band alignment in G0W0 (on r2SCAN's bands) gives the (001) face of Y2O5Se (space group P21/m) a surface G0W0 ionization potential of 7.68 eV and a surface one-shot GW electron affinity at the most stable facet of 1.34 eV.